crystal & space group & case & theory & result \\
\hline
Co$_{2}$Fe & #160 & - & LDA & D(E) averaged from about 0.4 eV below to about 0.4 eV above E$_{F}$ 1.232 states/eV per atom; spin polarization near the Fermi level -39.95 %; max. atomic spin moment m$_{s}$ 2.600 μ_B \\
Al$_{3}$Ta$_{5}$ & #65 & - & mBEEF & D(E) averaged from about 0.4 eV below to about 0.4 eV above E$_{F}$ 0.607 states/eV per atom \\
PtSeTe & #12 & point defect Te$_{Se}$[0] (site 2 of 2), 36-atom cell & rVV10 & D(E) averaged from about 0.4 eV below to about 0.4 eV above E$_{F}$ 0.375 states/eV per atom \\
FeLiI$_{4}$ & #10 & no spin & MS1 & D(E) averaged from about 0.4 eV below to about 0.4 eV above E$_{F}$ 1.070 states/eV per atom \\
GaTi$_{2}$C & #166 & point defect Ga$_{C}$[0], 28-atom cell & r2SCAN & D(E) averaged from about 0.4 eV below to about 0.4 eV above E$_{F}$ 0.415 states/eV per atom \\
TiWC$_{2}$ & #174 & - & PBEsol & D(E) averaged from about 0.4 eV below to about 0.4 eV above E$_{F}$ 0.622 states/eV per atom; arithmetic mean of the Voigt and Reuss shear moduli 66.76 GPa; VRH Young's modulus 185.3 GPa; c$_{11}$ 304.2 GPa; c$_{12}$ 239.6 GPa; c$_{13}$ 234.0 GPa \\
Zn$_{3}$Sc$_{2}$Si & #69 & - & LDA & D(E) averaged from about 0.4 eV below to about 0.4 eV above E$_{F}$ 0.563 states/eV per atom \\
PtMn$_{3}$Nb$_{2}$ & #194 & - & r2SCAN & D(E) averaged from about 0.4 eV below to about 0.4 eV above E$_{F}$ 0.920 states/eV per atom \\